Calculated properties

Compound, Space group, Functional, Lowest Γ-point phonon frequency excluding acoustic modes (imaginary reported as negative) [cm^-1]
TiZn2Ga, P4/mmm, hybrid DFT (HSE06), 142.2